At the r2SCAN with HSE06 band edges level, a Si-for-Ga substitution in orthorhombic LaGaO3 (remark: further charges may be stable) shows a (+/0) donor level above the valence band of 5.41 eV and a (+/0) donor level below the conduction band of 0.01 eV.
At the r2SCAN with HSE06 band edges level, Li vacancy in LiBa2ReN4 [P21/m] (remark: further charges may be stable) shows a (0/−) acceptor level above the valence band of 0.69 eV and a (0/−) acceptor level below the conduction band of 2.13 eV.